Computed values

GGA-PBEsol gives the (112̄0) TaFeGe surface (space group P6₃mc) (6.1-Å-thick slab) (remark: doubtful) a density of states within about 0.2 eV of the Fermi level of 0.820 states/eV per atom, a spin polarisation near the Fermi level of -13.03 % and a largest spin moment on one atom of 1.949 μB.
HSE06+D3 predicts that α-KHF2 (space group I4/mcm) has a calculated band gap of 9.43 eV.
r2SCAN+rVV10 gives the (211) Pa₃Sb₄ surface (space group I4̄3d) (Sb-terminated, with Pa beneath) a work function of 4.18 eV.
r²SCAN predicts that AuTaO₄ (space group P1̄) has a density of 9.33 g/cm³, an energy above competing phases of 101 meV/atom and a cohesive energy of 5.55 eV/atom.
r2SCAN with HSE06 band edges gives a Ce-for-Lu substitution in fergusonite lutetium niobate (remark: further charges may be stable) a transition level above valence band (+1/0) of 3.20 eV and a transition level below conduction band (+1/0) of 2.02 eV.
GGA-PBEsol predicts that Cd3Zn5S4Se4 (space group P3m1) (at 6 GPa) has a mean electron mass of 0.13 electron masses.
B3LYP predicts that BiMn₂O₅ (space group Pbam) has an isotropic shear modulus of 70.7 GPa, an isotropic Young's modulus of 179 GPa, an isotropic Poisson's ratio of 0.266, an elastic constant C11 of 143 GPa, an elastic constant C12 of 97.5 GPa and an elastic constant C13 of 63.7 GPa.
a dielectric-dependent hybrid + spin-orbit coupling gives KNbO₃/BaTiO₃, coherently strained to (001)-oriented KNbO₃ a hole barrier from the first layer into the second of -0.143 eV, a calculated first layer's gap of 2.889 eV and a calculated second layer's gap of 3.184 eV.
r²SCAN predicts that CsCdGaF₆ (space group Imma) has an energy of formation of -2.85 eV per atom.
r²SCAN predicts that MnNiPd₃ (space group Cmcm) has a largest spin moment within a sphere of 4.01 μB.
r2SCAN+rVV10 predicts that P4/nmm BiOF (001)/P2₁/m Zn₃Mo₂O₉ (001) has a work of separation of 0.88 J/m², a shortest distance across of 2.01 Å and an interface dipole of -0.73 eV.
r2SCAN with HSE06 band edges gives interstitial H in InPS₄ (space group I4̄) a zero phonon line (hole capture at charge -1) of 1.82 eV, a relaxation energy (hole capture at charge -1) of 0.77 eV, a mean phonon energy (hole capture at charge -1) of 31 meV, a lower bound on the Huang Rhys factor (hole capture at charge -1) of 24.9, a classical barrier to nonradiative capture (hole capture at charge -1) of 0.36 eV and an emission peak if radiative (hole capture at charge -1) of 1.05 eV.
r²SCAN gives MnRuGe (space group P6̄2m) a shear modulus of 79.3 GPa, a Young's modulus of 206 GPa, a Poisson ratio of 0.30, a density of 8.80 g/cm³, a hydrostatic bulk modulus of 168 GPa and a universal anisotropy index of 0.44.
PBEsol+DMFT gives V₂WMn₂ (space group R3̄m) a largest lasting moment of a d shell in the paramagnet of 0.568 μB, a largest instantaneous moment of a d shell of 2.115 μB and a mass enhancement of the quasiparticles of 1.481.
r²SCAN predicts that the (121) olivine iron germanium sulfide surface has a surface ionization energy of 5.05 eV.
r²SCAN predicts that Rb₃(B₁₂H₁₂)Cl (space group R3̄m) has a mean Bader basin volume (Rb) of 28.2 Å³, a mean Bader basin volume (B) of 6.6 Å³, a mean Bader basin volume (H) of 10.6 Å³ and a mean Bader basin volume (Cl) of 39.1 Å³.